orthorhombic InTaO4 [Pnc2] by r²SCAN -> rms atomic displacement of indium per Cartesian direction at 298 K 0.064 angstrom, rms atomic displacement of tantalum per Cartesian direction at 298 K 0.057 angstrom, rms atomic displacement of oxygen per Cartesian direction at 298 K 0.076 angstrom
glassy Si0.64Al0.31Sc0.05O1.82 by r²SCAN (remark: a learned potential made the glass) -> ΔEf -2.990 eV per atom
orthorhombic Nb2W2Mo [Fmm2] by GGA-PBEsol -> N(E) within ~0.2 eV of EF 0.534 states/eV per atom
monoclinic Ba2GaGeN [P21/m] by HSE06 + SOC -> intrinsic thermopower at 300 K with a scattering rate proportional to the density of states 207 uV/K, intrinsic thermopower at 600 K with a scattering rate proportional to the density of states 148 uV/K, intrinsic thermopower at 900 K with a scattering rate proportional to the density of states 117 uV/K
BaSr2Mg [Fm-3m] by LDA+SOC -> volume 39.7 Å^3/atom
rhombohedral Ca2Pd3Si [R-3m], Ga_{Si}, 1 of 4 replaced by r²SCAN -> N(E) within ~0.4 eV of EF 0.323 states/eV per atom
cubic PbGe7 [P-43m] by r2SCAN+rVV10 -> ρ_calc 6.03 g/cc, E_hull (compound itself excluded from the hull) 115 meV per atom, cohesive energy (E_coh) 3.83 eV per atom, D(EF) 0.02 per eV per atom
tetragonal Sr2Pt3AuGe4 [P-4m2] by r²SCAN -> ωp 4.67 eV, root mean square (RMS) electron velocity on the Fermi surface 6.40 ×10⁵ m/s, ρ0λ product 15.1 ×10⁻¹⁶ Ω m², lowest free-carrier plasma energy 2.82 eV, Drude plasma energy (maximum over directions) 5.36 eV, ρλ product along the best axis 11.4 ×10⁻¹⁶ Ω m²